First-principles data

Task: estimate the r2SCAN+rVV10 result for Ba4O3 (P-43m).
Answer: compression modulus 35 GPa

Q: What does r2SCAN+rVV10 give for Sn5TeSe5 (C2/m)?
A: The compression modulus is 41 GPa.

Task: estimate the DFT-PBEsol result for ordered Zr0.75Hf0.25Al2 (P3m1).
Answer: compression modulus 121 GPa

Task: estimate the DFT-r2SCAN result for Sc8PTe4S3 (R-3m).
Answer: compression modulus 84 GPa

Task: estimate the DFT-r2SCAN result for SnPt2Sr2 (C2/c).
Answer: compression modulus 71 GPa

Q: What does DFT-r2SCAN give for AlZnPtPd (F-43m)?
A: The compression modulus is 184 GPa.

Task: estimate the PET-OMAD-S (machine-learned potential) result for BiAgAuSe3 (P21/m).
Answer: compression modulus 39 GPa

Q: What does DFT-PBEsol give for CdZnNi2Mg4Ba2 (P4mm)?
A: The compression modulus is 40 GPa.

Q: What does MACE-MPA-0 (machine-learned potential) give for OsMgO4 (P2/c)?
A: The compression modulus is 114 GPa.

Q: What does DFT-r2SCAN give for Ag5SeF2 (Cm)?
A: The compression modulus is 66 GPa.

Q: What does r2SCAN+rVV10 give for C7H4AgBrO3 (P21/c)?
A: The compression modulus is 20 GPa.

Q: What does r2SCAN+U give for Co3MgBiO8 (R-3m)?
A: The compression modulus is 131 GPa.

Task: estimate the DFT-r2SCAN result for Ca2Mg3Al (R-3m).
Answer: compression modulus 37 GPa

Task: estimate the r2SCAN+rVV10 result for Au2Y (I4/mmm).
Answer: compression modulus 115 GPa

Task: estimate the r2SCAN+rVV10 result for C12H12I3N2Sb (P-1).
Answer: compression modulus 12 GPa

Task: estimate the DFT-r2SCAN result for AlCu2Ca2 (C2/c).
Answer: compression modulus 53 GPa